{"formula": "Pt₂La", "sg": "Cmcm", "xc": "r²SCAN", "unit cell volume [Å³]": 254.4, "number of formula units Z": 4, "volume per atom [Å³]": 21.20}